Computed values

r2SCAN predicts that Sc3HfTi2N6 [C2/m, No. 12] has an elastic constant (C46) of 7.1 GPa.
r2SCAN+rVV10 gives C13H12MnN8 [P-1, No. 2] an elastic constant (C44) of 7.0 GPa, an elastic constant (C55) of 3.3 GPa, an elastic constant (C66) of 5.1 GPa, an elastic constant (C14) of -0.4 GPa, an elastic constant (C15) of 1.4 GPa and an elastic constant (C16) of -3.0 GPa.